| formula | symmetry | functional | average bond length from Se to its 4 closest atoms [Å] |
|---|---|---|---|
| Hg4SeS3 | Amm2 | DFT (r2SCAN) | 2.664 |